Formula; Symmetry; Theory; Remark; Result; experiment
hexagonal LuYO₃; #194; DFT (r2SCAN); -; "hull distance 75 meV per atom; atomization energy per atom 7.18 eV/atom; crystal density 7.08 g/cm^3"; -
triclinic C₁₆H₁₅NO₃S; #2; r2SCAN+rVV10; -; "hull distance 218 meV per atom; atomization energy per atom 5.01 eV/atom; crystal density 1.50 g/cm^3"; -
orthorhombic La₃Ti₄O₁₂; #62; r2SCAN+U; -; "hull distance 11 meV per atom; crystal density 5.65 g/cm^3"; -
orthorhombic NiPt(NH₃)₄(C₂O₄)₂·4H₂O; #23; r2SCAN+U+rVV10; -; "hull distance 47 meV per atom; crystal density 2.52 g/cm^3; ΔE_f with SOC -0.890 eV/atom"; -
monoclinic (N₂H₆)(HPO₃F)₂; #15; r2SCAN+rVV10; -; "hull distance 63 meV per atom; atomization energy per atom 4.15 eV/atom; crystal density 2.03 g/cm^3"; -
rhombohedral RbNa₂SbCl₆; #146; r2SCAN+rVV10; -; "hull distance 42 meV per atom; atomization energy per atom 3.12 eV/atom; crystal density 2.74 g/cm^3; ΔE_f with SOC -1.735 eV/atom"; -
monoclinic BiI₂Br; #12; r2SCAN+rVV10; -; "hull distance 8 meV per atom; atomization energy per atom 2.34 eV/atom; crystal density 5.50 g/cm^3; ΔE_f with SOC -0.523 eV/atom"; -
orthorhombic NiTe₂O₅; #62; r2SCAN+U; -; "hull distance 8 meV per atom; crystal density 5.68 g/cm^3; ΔE_f with SOC -1.190 eV/atom"; density = 5.71 g/cm³ (single crystal)
orthorhombic Rb₃NaSe₂; #72; r2SCAN+rVV10; -; "hull distance 41 meV per atom; atomization energy per atom 2.75 eV/atom; crystal density 3.39 g/cm^3"; -
trigonal RbPbSmBr₆; #163; r2SCAN+rVV10; 4f levels left out; "hull distance 50 meV per atom; crystal density 4.34 g/cm^3; ΔE_f with SOC -1.705 eV/atom"; -
Rb2SrF4; Pbca; DFT (r2SCAN); -; "hull distance 49 meV per atom; atomization energy per atom 4.38 eV/atom; crystal density 3.59 g/cm^3"; -
TlTaSi3O9; P-6c2; DFT (r2SCAN); -; "hull distance 0.0 meV per atom; atomization energy per atom 6.40 eV/atom; crystal density 5.11 g/cm^3; ΔE_f with SOC -2.837 eV/atom"; -